{"compound": "PdKCsCl4", "space_group": "Pmmm, No. 47", "method": "DFT-r2SCAN", "longest center-to-vertex distance in the Pd coordination polyhedron [Å]": 2.321}
{"compound": "MnP-type PdSi", "space_group": "Pnma", "system": "-1.2% uniaxial strain along [001]", "method": "DFT-r2SCAN", "longest center-to-vertex distance in the Pd coordination polyhedron [Å]": 2.898, "mean transverse strain ε_trans [%]": 0.505}